Calculated properties

CdAs2 (cadmium diarsenide) [I4122], +1.6% biaxial strain in the (100) plane, other dimensions held
functional: PBEsol
energy difference ΔE with respect to the unstrained lattice: 3.837 meV/atom
average of the two in-plane principal stresses (tension taken as positive): 1.611 GPa

Zr3Al2SiC5 [P63mc]
functional: r²SCAN+rVV10, from the optical spectrum
intraband plasma frequency: 3.15 eV

C14H12IN3O6 [P-1]
functional: r²SCAN+rVV10
average volume per atom: 10.6 Å³ per atom

YCo3Sn2 [P6/mmm]
functional: r²SCAN
colour parameter L*: 75
a* coordinate in CIELAB color space: -1
colour coordinate b*: 2
C*ab: 3

Pt3Ga2Ge [P21/m]
functional: r²SCAN
theoretical band gap: 0.00 eV

TaGa2Al [I4/mmm]
functional: r²SCAN
occupation n_5d per Ta atom: 4.5
centre of gravity of the occupied Ta 5d states with respect to the Fermi energy: -2.78 eV
occupation n_4s per Ga atom: 0.9
centre of gravity of the occupied Ga 4s states with respect to the Fermi energy: -7.66 eV
occupation n_4p per Ga atom: 2.2
centre of gravity of the occupied Ga 4p states with respect to the Fermi energy: -4.61 eV

Sr2ZrSe4 [Pbam]
functional: r²SCAN+rVV10
modulus of rigidity (G): 26.4 GPa
Young's modulus E: 67.3 GPa
Poisson's ratio (μ): 0.28
mass density: 4.91 g/cm^3
bulk modulus under hydrostatic loading: 49.6 GPa
universal anisotropy index (5G_V/GR + KV/KR − 6): 0.36

Pt2CoGa [I4/mmm], (213) surface
functional: r²SCAN
surface formation energy: 1.79 J m-2

Sc3SiC [Pm-3m]
functional: BEEF-vdW
frequency of the lowest Γ-point optical mode (negative values denote imaginary frequencies): 174.0 cm^-1

CrB-type CaSi [Cmcm]
functional: r²SCAN
mean coefficient of linear thermal expansion at 100 K: 7.3 10⁻⁶/K
mean coefficient of linear thermal expansion at 200 K: 11.6 10⁻⁶/K
mean coefficient of linear thermal expansion at 300 K: 12.9 10⁻⁶/K
mean coefficient of linear thermal expansion at 400 K: 13.4 10⁻⁶/K
mean coefficient of linear thermal expansion at 500 K: 13.7 10⁻⁶/K
mean coefficient of linear thermal expansion at 700 K: 13.9 10⁻⁶/K

K3BiTe4 [I-43m]
functional: PET-OMat-S (machine-learned potential)
remark: without LO-TO splitting
highest optical phonon frequency at Γ: 138 cm^-1

Al2TeSSe [Cc]
functional: PET-MAD-S 1.6 (machine-learned potential)
average volume per atom: 28.8 Å³ per atom

K12Cd6Te11 [Cm]
functional: r²SCAN+rVV10
bulk modulus B0: 17 GPa

La4Zr3O12 [P1], nickel atom occupying a zirconium lattice site (Ni_Zr), site 1a at 0.84 0.7 0.46
functional: r²SCAN with HSE06 band edges
Ec − ε(+4/+3): 4.96 eV
ε(+3/+1) − Ev: 1.11 eV
Ec − ε(+3/+1): 4.36 eV
ε(−1/−2) − Ev: 2.10 eV
Ec − ε(−1/−2): 3.37 eV

Sr2GeO4 (strontium orthogermanate) [Pnma]
functional: r²SCAN
average atomic basin volume of strontium from Bader analysis: 16.9 Å3
average atomic basin volume of germanium from Bader analysis: 7.7 Å3
average atomic basin volume of oxygen from Bader analysis: 15.7 Å3

ScMo2B6 [P6/mmm]
functional: PBEsol
bulk modulus B0: 281 GPa